Simulation summary

Zr2CN (space group #58) by LDA => unit-cell volume (8 atoms) 96.73 Å³, volume per atom 12.09 Å³